{"compound": "Ti3Zn7", "space_group": "C2/m", "method": "r2SCAN", "spontaneous magnetization [T]": 0.028, "spin polarisation P(EF) [%]": -22}
{"compound": "SrCo(SeO4)2", "space_group": "R-3", "system": "calculated at 300 K", "method": "r2SCAN+U", "median mean free path of heat-carrying phonons [nm]": 4.6, "median group velocity vg of the heat carriers [km/s]": 2.1, "median lifetime of the phonons responsible for heat conduction [ps]": 2.0}
{"compound": "C16H8O10Sc2", "space_group": "I4122", "method": "r2SCAN+rVV10", "number of electrons in occupied 3d states per Sc atom": 1.1, "normalized first moment of the occupied Sc 3d projected density of states about the VBM [eV]": -3.53, "number of electrons in occupied 1s states per H atom": 0.6, "normalized first moment of the occupied H 1s projected density of states about the VBM [eV]": -5.35, "number of electrons in occupied 2p states per C atom": 2.6, "normalized first moment of the occupied C 2p projected density of states about the VBM [eV]": -4.64}
{"compound": "P6/mmm YGa2 (0001)/Fm-3m PbS (111) junction", "method": "r2SCAN+rVV10", "minimum atom–atom distance between film and substrate [Å]": 2.62}